{"formula": "trigonal GaAlNP", "sg": "#156", "xc": "PBEsol", "cell volume (Z = 1) [Å³]": 61.72, "volume per atom [Å³]": 15.43}
{"formula": "tetragonal Sc₂FeAl₄Ga₂", "sg": "#139", "xc": "revTPSS", "cell volume [Å³]": 305.0, "number of atoms in the cell": 18}
{"formula": "cubic Si₄Ge₃C", "sg": "#215", "xc": "GFN1-xTB (tight binding)", "cell volume [Å³]": 155.9, "number of formula units Z": 1, "volume per atom [Å³]": 19.48}
{"formula": "tetragonal Ba₂O₃", "sg": "#109", "xc": "PBEsol", "cell volume (20 atoms) [Å³]": 368.7}